{"formula": "orthorhombic SrIrSb₂", "sg": "No. 63", "xc": "r2SCAN+rVV10", "unit cell volume [Å³]": 411.5, "number of formula units Z": 4}
{"formula": "orthorhombic MnZnGaGe₂", "sg": "No. 67", "xc": "r2SCAN meta-GGA", "unit cell volume [Å³]": 343.4, "number of atoms in the cell": 20, "volume per atom [Å³]": 17.17}
{"formula": "Ga8Te2Se5S", "sg": "P3m1", "xc": "PET-MAD-S 1.6+D3(BJ) (machine-learned potential)", "unit cell volume [Å³]": 406.6, "number of formula units Z": 1}
{"formula": "orthorhombic SnGe₃", "sg": "No. 31", "xc": "vdW-DF3-opt2", "unit cell volume [Å³]": 208.8, "number of atoms in the cell": 8}
{"formula": "cubic LiMgPtAl", "sg": "No. 216", "xc": "r2SCAN meta-GGA", "unit cell volume [Å³]": 238.1, "number of formula units Z": 4, "volume per atom [Å³]": 14.88}
{"formula": "SrBaZr2O6", "sg": "P4/mmm", "xc": "DFT (PBEsol)", "unit cell volume [Å³]": 144.2, "number of formula units Z": 1}
{"formula": "cubic Gd₂O", "sg": "No. 224", "xc": "r2SCAN meta-GGA", "unit cell volume (6 atoms) [Å³]": 148.7, "volume per atom [Å³]": 24.79}
{"formula": "rhombohedral Pb₄HgSSe₄", "sg": "No. 160", "xc": "r2SCAN meta-GGA", "unit cell volume (hexagonal axes, 30 atoms) [Å³]": 1080}
{"formula": "NaH", "sg": "Fm-3m", "xc": "r2SCAN meta-GGA", "unit cell volume (8 atoms) [Å³]": 109.8}
{"formula": "monoclinic HfTiNb₄O₈N₄", "sg": "No. 4", "xc": "HSE06 hybrid DFT", "unit cell volume [Å³]": 380.2, "number of formula units Z": 2, "volume per atom [Å³]": 10.56}
{"formula": "hexagonal W₂XeS₄", "sg": "No. 187", "xc": "r2SCAN+rVV10", "unit cell volume (Z = 2) [Å³]": 353.1}
{"formula": "cubic Sr₂HfZrO₆", "sg": "No. 225", "xc": "DFT (PBEsol)", "unit cell volume (40 atoms) [Å³]": 559.2}
{"formula": "cubic Mg₂Cd₂OF₆", "sg": "No. 227", "xc": "r2SCAN+rVV10", "unit cell volume (Z = 8) [Å³]": 1039}
{"formula": "V6FeNi", "sg": "Pm-3", "xc": "revPBE", "unit cell volume [Å³]": 103.2, "number of formula units Z": 1}
{"formula": "tetragonal Lu₂BeO₄", "sg": "No. 122", "xc": "r2SCAN meta-GGA", "unit cell volume (Z = 4) [Å³]": 344.7}
{"formula": "tetragonal YScPt", "sg": "No. 129", "xc": "r2SCAN meta-GGA", "unit cell volume (6 atoms) [Å³]": 139.2}
{"formula": "rhombohedral Os₃IrSi₄", "sg": "No. 146", "xc": "r2SCAN meta-GGA", "unit cell volume (hexagonal axes) [Å³]": 325.9, "number of formula units Z": 3}
{"formula": "cubic Ti₃Sb", "xc": "r2SCAN meta-GGA", "unit cell volume [Å³]": 142.8, "number of atoms in the cell": 8}
{"formula": "tetragonal BaCdPF", "sg": "No. 129", "xc": "MACE-MPA-0 (machine-learned potential)", "unit cell volume (8 atoms) [Å³]": 186.5}
{"formula": "LiZnBiF6", "sg": "P3", "xc": "DFT (PBEsol)", "unit cell volume [Å³]": 103.6, "number of atoms in the cell": 9}
{"formula": "Ba2PbHfO6", "sg": "Fm-3m", "xc": "DFT (PBE)", "unit cell volume (40 atoms) [Å³]": 622.6}
{"formula": "MoOF3", "sg": "Cm", "xc": "r2SCAN+U+rVV10", "unit cell volume [Å³]": 248.0, "number of atoms in the cell": 20}
{"formula": "La4Ni5Cu2", "sg": "P2/m", "xc": "r2SCAN meta-GGA", "unit cell volume [Å³]": 217.0, "number of formula units Z": 1, "volume per atom [Å³]": 19.73}
{"formula": "tetragonal Ta₂Ru₃", "sg": "No. 139", "xc": "r2SCAN meta-GGA", "unit cell volume (Z = 2) [Å³]": 156.0, "volume per atom [Å³]": 15.60}